SrCaY4S8 (R3m) by r²SCAN+rVV10 -> mean electron effective mass 0.63 electron masses
TaRhPt (Imm2) by DFT-PBEsol -> volume 15.2 Å³ per atom
Nb2S9 (P-1), n-type conduction by r²SCAN+SOC (remark: The undoped crystal's own electrons and holes change the coefficient by 10 μV/K or more up to 10¹⁸ per cm³ at 900 K, and the second set's often at heavier doping and lower temperature too. Those values hang on the gap, and on giving electrons and holes the same relaxation time. r2SCAN usually makes a gap too narrow. HSE06 gives these bands a gap of 2.04 eV) -> Seebeck coefficient at 600 K (doping 1e+18 per cm³) -713 μV/K, Seebeck coefficient at 600 K (doping 1e+19 per cm³) -514 μV/K, Seebeck coefficient at 600 K (doping 1e+20 per cm³) -317 μV/K, Seebeck coefficient at 600 K (doping 1e+21 per cm³) -126 μV/K
CaLaIr (Pnma) by DFT-r2SCAN -> calculated band gap with spin-orbit coupling 0.00 eV
Sr2MgSn2 (C2/m) by DFT-r2SCAN -> field gradient Vzz (Mg) -0.49 ×10²¹ V/m², field gradient's asymmetry (Mg) 0.57, quadrupole coupling size (Mg) 2.34 MHz, highest NQR line (Mg) 0.663 MHz
VTc (110) (Pm-3m)/zinc gallate (110) (Fd-3m) by r²SCAN+rVV10 (remark: this method failed a lab check: work of separation) -> work of separation 2.59 J/m²
AuHfN (Pmmn) by DFT-r2SCAN -> shear modulus 45.8 GPa, Young's modulus 124 GPa, Poisson ratio 0.35, density 13.5 g/cm³, hydrostatic bulk modulus 126 GPa, universal anisotropy index 4.1
vertical PtSeS/MoTeSe heterostructure of monolayers by r²SCAN+rVV10 -> binding energy 16.20 meV/Å², spacing 3.366 Å, interface dipole 0.093 eV